DFT results

Crystal; Space group; Method; Remark; Result
CuScSiTe4; I-4; r2SCAN; -; "unit cell volume (Z = 2) 454.5 Å³; volume per atom 32.46 Å³"
YMn₂Al₂C; P4/mmm; r2SCAN; doubtful; unit cell volume (Z = 1) 85.94 Å³
anglesite (PbSO₄); Pnma; LDA; -; unit cell volume (24 atoms) 301.0 Å³
CrF₂; P2₁/c; B3LYP; -; "unit cell volume 82.38 Å³; number of formula units Z 2"
PdAg₂ZnAl₄; Amm2; PBEsol; -; "unit cell volume 249.7 Å³; number of formula units Z 2; volume per atom 15.61 Å³"
ScSi; Pnma; TPSS; -; "unit cell volume (8 atoms) 143.1 Å³; volume per atom 17.89 Å³"
Mg2Zn3Te5; I4/mmm; r²SCAN+D3(BJ)-ATM; -; unit cell volume (20 atoms) 486.3 Å³
La5As4Sb; I4/mmm; PBEsol; -; "unit cell volume 590.8 Å³; number of atoms in the cell 20"
SnSi₄CGe₄; R3m; r2SCAN; -; unit cell volume (hexagonal axes, Z = 3) 611.4 Å³
SrAu2SnS4; I222; r²SCAN0; -; unit cell volume (Z = 2) 412.9 Å³
Hg₄SSeTe₂; Cm; PBEsol; -; unit cell volume (16 atoms) 493.4 Å³
BaPtZn₂Ge; I4mm; BLYP; -; "unit cell volume 235.3 Å³; number of formula units Z 2"
Mg₂PI; R3m; PBE+D3; -; unit cell volume (hexagonal axes, 12 atoms) 361.5 Å³
RbO4Cl; F-43m; PBE+D3(BJ); -; "unit cell volume 454.1 Å³; number of formula units Z 4"
CuAlP2Se6; R3; vdW-DF3-opt2; -; "unit cell volume (hexagonal axes) 687.3 Å³; number of atoms in the cell 30; volume per atom 22.91 Å³"
La₂Pd₃AuSn₂; P3m1; r2SCAN; -; "unit cell volume 180.9 Å³; number of formula units Z 1"
MnTiCl5; I41/a; r²SCAN+U; -; "unit cell volume 2849 Å³; number of atoms in the cell 112"
Rb2LiGaF6; P-6m2; r2SCAN; -; "unit cell volume (Z = 2) 298.8 Å³; volume per atom 14.94 Å³"
Cs4Ag2CuAuTe4; Imm2; MS-B86bl; -; "unit cell volume 907.6 Å³; number of formula units Z 2"
Cs2CuInCl6; R-3m; r²SCAN+rVV10; -; "unit cell volume (hexagonal axes) 1616 Å³; number of atoms in the cell 60; volume per atom 26.93 Å³"
Sc5Nb2C7; Cmmm; PBEsol; -; unit cell volume (Z = 2) 362.0 Å³
AgCrTiS₄; P2/m; r2SCAN; -; "unit cell volume 265.0 Å³; number of formula units Z 2"
LaB₃C₃ clathrate; -; r2SCAN; -; "unit cell volume (14 atoms) 118.6 Å³; volume per atom 8.470 Å³"
Tl₃Y₂NpTe₆; C2/m; r²SCAN+rVV10; -; unit cell volume (Z = 2) 831.8 Å³
Sn₃Se; Pmm2; r²SCAN+rVV10; -; "unit cell volume (Z = 1) 109.2 Å³; volume per atom 27.31 Å³"
CaMg₃H₄P₄; P2; MACE-MPA-0 (machine-learned potential); doubtful: it relaxed to a cell whose proportions differ from the given one's by over 8%; "unit cell volume (Z = 1) 220.1 Å³; volume per atom 18.34 Å³"
Pb₃STe₂; I4/mmm; PBE; -; unit cell volume (12 atoms) 391.2 Å³
TaF₄; I4/mmm; optB86b-vdW; -; "unit cell volume 130.7 Å³; number of formula units Z 2"
Cd₂SeTe; P3m1; PET-MAD-S 1.6 (machine-learned potential); -; "unit cell volume (4 atoms) 128.2 Å³; volume per atom 32.04 Å³"
Hf6MnVN2; Amm2; r2SCAN; -; "unit cell volume (20 atoms) 332.0 Å³; volume per atom 16.60 Å³"
antifluorite Na₂O; -; r2SCAN; -; "unit cell volume 166.2 Å³; number of atoms in the cell 12"
Ag₈CuNi; Cmmm; PBEsol; -; "unit cell volume 309.4 Å³; number of formula units Z 2; volume per atom 15.47 Å³"